Computed values

Calculations on calcium zinc oxysulfide (space group Cmc2_1) (at 300 K) with r2SCAN meta-GGA yield a frequency at which the normalised accumulated lattice thermal conductivity for 100 nm crystallites reaches 50% of 82 cm-1 and a frequency at which the normalised accumulated lattice thermal conductivity for 100 nm crystallites reaches 90% of 203 cm-1.
With r²SCAN+rVV10, we obtain for Mn2Se3S (space group Pm) (at 300 K) a frequency at which the normalised accumulated lattice thermal conductivity for 100 nm crystallites reaches 50% of 76 cm-1 and a frequency at which the normalised accumulated lattice thermal conductivity for 100 nm crystallites reaches 90% of 123 cm-1.
With r²SCAN+rVV10, we obtain for gadolinium oxybromide (space group P4/nmm) (at 300 K) a frequency at which the normalised accumulated lattice thermal conductivity for 100 nm crystallites reaches 50% of 80 cm-1 and a frequency at which the normalised accumulated lattice thermal conductivity for 100 nm crystallites reaches 90% of 413 cm-1.
Calculations on CsDyZnSe3 (space group Cmcm) (at 300 K) with r²SCAN+rVV10 yield a frequency at which the normalised accumulated lattice thermal conductivity for 100 nm crystallites reaches 50% of 46 cm-1 and a frequency at which the normalised accumulated lattice thermal conductivity for 100 nm crystallites reaches 90% of 136 cm-1.
With r2SCAN meta-GGA, we obtain for CoSnS (space group P2_1/c) (at 300 K) a frequency at which the normalised accumulated lattice thermal conductivity for 100 nm crystallites reaches 50% of 75 cm-1 and a frequency at which the normalised accumulated lattice thermal conductivity for 100 nm crystallites reaches 90% of 150 cm-1.
Calculations on MgZrSe3 (space group P2_1/m) (at 300 K) with r²SCAN+rVV10 yield a frequency at which the normalised accumulated lattice thermal conductivity for 100 nm crystallites reaches 50% of 54 cm-1 and a frequency at which the normalised accumulated lattice thermal conductivity for 100 nm crystallites reaches 90% of 132 cm-1.
Calculations on MnIn2Cr2S6 (space group C2/m) (at 300 K) with r2SCAN meta-GGA yield a frequency at which the normalised accumulated lattice thermal conductivity for 100 nm crystallites reaches 50% of 56 cm-1 and a frequency at which the normalised accumulated lattice thermal conductivity for 100 nm crystallites reaches 90% of 159 cm-1.
With r²SCAN+rVV10, we obtain for TlNdS2 (space group R-3m) (at 300 K) a frequency at which the normalised accumulated lattice thermal conductivity for 100 nm crystallites reaches 50% of 85 cm-1 and a frequency at which the normalised accumulated lattice thermal conductivity for 100 nm crystallites reaches 90% of 185 cm-1.
With r²SCAN+U, we obtain for manganese dioxide (space group I4/m) (at 600 K) a frequency at which the normalised accumulated lattice thermal conductivity for 100 nm crystallites reaches 50% of 156 cm-1 and a frequency at which the normalised accumulated lattice thermal conductivity for 100 nm crystallites reaches 90% of 337 cm-1.
With r²SCAN+U, we obtain for sodium manganese silicate (space group Pc) (at 600 K) a frequency at which the normalised accumulated lattice thermal conductivity for 100 nm crystallites reaches 50% of 63 cm-1 and a frequency at which the normalised accumulated lattice thermal conductivity for 100 nm crystallites reaches 90% of 154 cm-1.
Calculations on Li3Al(BO3)2 (space group P-1) (at 300 K) with r2SCAN meta-GGA yield a frequency at which the normalised accumulated lattice thermal conductivity for 100 nm crystallites reaches 50% of 93 cm-1 and a frequency at which the normalised accumulated lattice thermal conductivity for 100 nm crystallites reaches 90% of 290 cm-1.
Calculations on CrMoF6 (space group R-3) (at 300 K) with r²SCAN+U yield a frequency at which the normalised accumulated lattice thermal conductivity for 100 nm crystallites reaches 50% of 81 cm-1 and a frequency at which the normalised accumulated lattice thermal conductivity for 100 nm crystallites reaches 90% of 225 cm-1.
Calculations on NaPr(SeO4)2 (space group P-1) (at 300 K) with r2SCAN meta-GGA yield a frequency at which the normalised accumulated lattice thermal conductivity for 100 nm crystallites reaches 50% of 49 cm-1.
Calculations on Sn2SeS3 (space group Cm) (at 600 K) with r²SCAN+rVV10 yield a frequency at which the normalised accumulated lattice thermal conductivity for 100 nm crystallites reaches 50% of 58 cm-1 and a frequency at which the normalised accumulated lattice thermal conductivity for 100 nm crystallites reaches 90% of 122 cm-1.
Calculations on Ba2Se3 (space group Cmc2_1) (at 300 K) with r²SCAN+rVV10 yield a frequency at which the normalised accumulated lattice thermal conductivity for 100 nm crystallites reaches 50% of 39 cm-1 and a frequency at which the normalised accumulated lattice thermal conductivity for 100 nm crystallites reaches 90% of 119 cm-1.